Computed values

[r²SCAN] ZnAl5 (Pmma, #51): unit cell volume (12 atoms) = 190.0 Å³
[r2SCAN+rVV10] AgSr2PH2 (P63/mmc, #194): volume of the unit cell = 242.6 Å³, number of atoms in the cell = 12
[r²SCAN] ordered GaP0.25Sb0.75 (Amm2, #38): unit-cell volume (16 atoms) = 425.2 Å³
[r2SCAN+rVV10] CoRbO2 (Ima2, #46): unit cell volume (16 atoms) = 256.3 Å³
[GGA-PBEsol] Ni5Te8 (C2/m): volume of the conventional unit cell = 542.2 Å³, number of formula units Z = 2
[GGA-PBEsol] Al2La2B9 (I4/mmm, #139): cell volume V = 624.5 Å³, number of atoms in the cell = 52, volume per atom = 12.01 Å³
[PET-OMAD-S (machine-learned potential)] MgCd2STe2 (Cm, #8): unit-cell volume = 363.3 Å³, number of formula units Z = 2
[GGA-PBE] CdPtMg2 (Fm-3m, #225): volume of the conventional unit cell = 288.0 Å³, number of atoms in the cell = 16, volume per atom = 18.00 Å³
[GGA-PBEsol] BiAuS4 (P2/m, #10): cell volume V = 136.8 Å³, number of formula units Z = 1
[WC] MoTaCN (P-3m1, #164): unit-cell volume = 84.67 Å³, number of atoms in the cell = 8
[GGA-PBEsol] Al2Cu2Ag2ZrHf (P-4m2, #115): volume of the conventional unit cell = 128.8 Å³, number of formula units Z = 1
[r²SCAN] FeMg3La4 (P4/mmm, #123): unit-cell volume = 238.5 Å³, number of atoms in the cell = 8, volume per atom = 29.81 Å³
[GGA-PBEsol] Mg2Si (P63/mmc): conventional cell volume (Z = 2) = 115.1 Å³
[GGA-PBEsol] MnTi6Sb2 (P-62m, #189): volume of the unit cell = 152.8 Å³, number of formula units Z = 1, volume per atom = 16.98 Å³
[GGA-PBEsol] AlSc2 (P63/mmc, #194): cell volume V (Z = 2) = 123.9 Å³, volume per atom = 20.65 Å³
[r²SCAN] AlRbTe2 (I-4m2, #119): unit cell volume (Z = 2) = 278.3 Å³